Simulation summary

[DFT-PBE] TiRu2GeO8 (No. 71): cell volume V = 255.5 Å³, number of formula units Z = 2
[DFT-r2SCAN] AgAl16Ti7O40 (No. 42): cell volume V = 2619 Å³, number of atoms in the cell = 256
[PBE+U] Na3V3CrO8 (No. 12): cell volume V (30 atoms) = 344.4 Å³, volume per atom = 11.48 Å³
[MACE-MPA-0 (machine-learned potential)] HfTi2Pt9 (P-3m1): cell volume V (Z = 1) = 188.1 Å³
[mBEEF] NbFeP (No. 62): cell volume V (Z = 4) = 148.0 Å³
[DFT-r2SCAN] La2MgZn (No. 123): cell volume V = 114.8 Å³, number of formula units Z = 1
[r2SCAN+rVV10] CrOF2 (No. 15): cell volume V (Z = 4) = 175.2 Å³
[SevenNet-l3i5 (machine-learned potential)] GeSi2O6 (No. 21): cell volume V = 267.8 Å³, number of formula units Z = 2, volume per atom = 14.88 Å³
[r2SCAN+D4] SrGa4O7 (No. 15): cell volume V = 676.7 Å³, number of formula units Z = 4
[PET-MAD-S 1.6 (machine-learned potential)] ordered Ge0.25Si0.75 (No. 115): cell volume V (4 atoms) = 83.01 Å³
[DFT-PBEsol] Cd2MgTe3 (I-4m2): cell volume V = 407.3 Å³, number of formula units Z = 2
[r2SCAN+rVV10] P4O6 (No. 11): cell volume V = 296.4 Å³, number of formula units Z = 2
[DFT-r2SCAN] FeCuSi (No. 194) (remark: not the ground state; doubtful): cell volume V (Z = 2) = 69.39 Å³
[DFT (LDA)] Ca2PdO4 (No. 65): cell volume V (14 atoms) = 190.5 Å³
[r2SCAN+rVV10] MgMn2Te3 (P4/nmm): cell volume V = 1000 Å³, number of atoms in the cell = 36
[r2SCAN+rVV10] C21H10BrClMnNO4 (No. 2): cell volume V (78 atoms) = 925.1 Å³, volume per atom = 11.86 Å³